Simulation summary

Within r2SCAN+rVV10, La₄N₂TeSe₂ (No. 12) is found to have an energy above hull of 102 meV/atom, a cohesive energy of 5.80 eV/atom, a density of 5.66 g/cm³ and a formation energy with spin-orbit coupling of -1.978 eV/atom.

PtSeO3 (C2/m) was studied in r2SCAN+rVV10, where its energy above hull equals 95 meV/atom, its cohesive energy equals 4.08 eV/atom, its density equals 7.34 g/cm³ and its formation energy with spin-orbit coupling equals -0.599 eV/atom.

Within r2SCAN+rVV10, CsKCdBr4 (P21/m) is found to have an energy above hull of 39 meV/atom, a cohesive energy of 2.88 eV/atom and a density of 3.86 g/cm³.

Within r2SCAN+rVV10, LuKGeS₄ (No. 4) is found to have an energy above hull of 0.0 meV/atom, a cohesive energy of 4.54 eV/atom and a density of 4.06 g/cm³.

MoCsO₂F₃ (No. 74) was studied in r²SCAN, where its energy above hull equals 0.0 meV/atom, its cohesive energy equals 4.80 eV/atom and its density equals 4.11 g/cm³. In the lab, MoCsO2F3 (phase not stated) shows a density of 4.19 g/cm³ (powder, direct density measurement).

Within r2SCAN+rVV10, Fr2AgI5 (Fmmm) is found to have an energy above hull of 41 meV/atom, a density of 5.21 g/cm³ and a formation energy with spin-orbit coupling of -0.921 eV/atom.

Within r2SCAN+rVV10, C26H32Cd2N6O12 (P-1) is found to have an energy above hull of 146 meV/atom, a cohesive energy of 4.80 eV/atom and a density of 1.97 g/cm³.

NaI (Fm-3m) was studied in r2SCAN+rVV10, where its energy above hull equals 0.0 meV/atom, its cohesive energy equals 2.77 eV/atom, its density equals 3.80 g/cm³ and its formation energy with spin-orbit coupling equals -1.458 eV/atom. As measured, it has a cohesive energy of 120.8 kcal/mol, or 2.619 eV per atom (298 K), a density of 3.67 g/cm³ and a formation enthalpy of -288 kJ/mol (298 K).

Within r2SCAN+rVV10, platinous nitrate (No. 14) is found to have an energy above hull of 80 meV/atom, a cohesive energy of 3.94 eV/atom, a density of 4.95 g/cm³ and a formation energy with spin-orbit coupling of -0.294 eV/atom.

Sr2Ca2Bi2Se (I4/mmm) was studied in r2SCAN+rVV10, where its energy above hull equals 77 meV/atom, its cohesive energy equals 3.68 eV/atom, its density equals 5.05 g/cm³ and its formation energy with spin-orbit coupling equals -1.362 eV/atom.

Within r2SCAN+U, In₂FeNaF₆ (No. 225) is found to have an energy above hull of 122 meV/atom and a density of 4.65 g/cm³.

Ba2CuUO6 (I4/mmm) was studied in r2SCAN+U, where its energy above hull equals 16 meV/atom, its density equals 7.50 g/cm³ and its formation energy with spin-orbit coupling equals -2.947 eV/atom.

Within r2SCAN+rVV10, ordered Sr₂.₅Ca₂.₅Bi₃ (No. 38) is found to have an energy above hull of 15 meV/atom, a cohesive energy of 3.31 eV/atom, a density of 5.66 g/cm³ and a formation energy with spin-orbit coupling of -1.034 eV/atom.

Within r²SCAN, magnesium selenite (No. 62) is found to have an energy above hull of 37 meV/atom, a cohesive energy of 4.31 eV/atom and a density of 4.42 g/cm³.

Pu₃PaTl₃Se₈ (No. 166) was studied in r2SCAN+rVV10, where its energy above hull equals 20 meV/atom, its cohesive energy equals 4.54 eV/atom, its density equals 7.72 g/cm³ and its formation energy with spin-orbit coupling equals -1.384 eV/atom.

pyrochlore bismuth pyrotitanate was studied in r²SCAN, where its energy above hull equals 56 meV/atom, its cohesive energy equals 5.45 eV/atom, its density equals 7.56 g/cm³ and its formation energy with spin-orbit coupling equals -2.280 eV/atom.

Within r²SCAN, MgSnS₂O₈ (No. 12) is found to have an energy above hull of 51 meV/atom, a cohesive energy of 4.58 eV/atom, a density of 3.55 g/cm³ and a formation energy with spin-orbit coupling of -1.773 eV/atom.

PaCs₃S₈ (No. 121) was studied in r2SCAN+rVV10, where its energy above hull equals 0.0 meV/atom, its cohesive energy equals 4.06 eV/atom, its density equals 3.87 g/cm³ and its formation energy with spin-orbit coupling equals -1.243 eV/atom.

C₁₀H₆BrNO₂ (No. 2) was studied in r2SCAN+rVV10, where its energy above hull equals 548 meV/atom, its cohesive energy equals 5.05 eV/atom and its density equals 1.84 g/cm³.

NpMgBr₆ (No. 12) was studied in r2SCAN+rVV10, where its energy above hull equals 20 meV/atom, its cohesive energy equals 3.57 eV/atom, its density equals 4.92 g/cm³ and its formation energy with spin-orbit coupling equals -1.615 eV/atom.

Within r2SCAN+rVV10, BiCa₂Cs₂Sb (No. 99) is found to have an energy above hull of 1 meV/atom, a cohesive energy of 2.87 eV/atom, a density of 4.31 g/cm³ and a formation energy with spin-orbit coupling of -0.968 eV/atom.

Within r²SCAN, CsKPoO3 (P-3m1) is found to have an energy above hull of 23 meV/atom, a cohesive energy of 3.47 eV/atom, a density of 5.10 g/cm³ and a formation energy with spin-orbit coupling of -1.353 eV/atom.

C₄H₈N₂O₅ (No. 14) was studied in r2SCAN+rVV10, where its energy above hull equals 88 meV/atom, its cohesive energy equals 4.61 eV/atom and its density equals 1.70 g/cm³.

FrTe2O6 (R-3m) was studied in r²SCAN, where its energy above hull equals 0.0 meV/atom, its density equals 6.66 g/cm³ and its formation energy with spin-orbit coupling equals -1.254 eV/atom.

Within r²SCAN, KH₂Cl₃ (No. 15) is found to have an energy above hull of 11 meV/atom, a cohesive energy of 2.72 eV/atom and a density of 1.82 g/cm³.

Within r2SCAN+rVV10, TlK₂RbCl₄ (No. 10) is found to have an energy above hull of 12 meV/atom, a cohesive energy of 3.29 eV/atom, a density of 3.32 g/cm³ and a formation energy with spin-orbit coupling of -1.984 eV/atom.

Within r2SCAN+U, Na3CrCl6 (P-31c) is found to have an energy above hull of 2 meV/atom and a density of 2.29 g/cm³.

YNaRbF₅ (No. 15) was studied in r²SCAN, where its energy above hull equals 74 meV/atom, its cohesive energy equals 4.96 eV/atom and its density equals 3.11 g/cm³.

Within r²SCAN, ordered K₀.₅Na₀.₅TaO₃ (No. 123) is found to have an energy above hull of 13 meV/atom, a cohesive energy of 6.39 eV/atom, a density of 6.91 g/cm³ and a formation energy with spin-orbit coupling of -2.897 eV/atom.

Within r2SCAN+U, RbVH₂P₂O₆ (No. 36) is found to have an energy above hull of 0.0 meV/atom and a density of 3.11 g/cm³.

ThEuF₆ (No. 67) was studied in r²SCAN, where its energy above hull equals 13 meV/atom, its cohesive energy equals 5.97 eV/atom, its density equals 6.33 g/cm³ and its formation energy with spin-orbit coupling equals -4.292 eV/atom.

RbLiNd2Se4 (Cmcm) was studied in r2SCAN+rVV10 (remark: 4f levels left out), where its energy above hull equals 0.0 meV/atom and its density equals 5.06 g/cm³.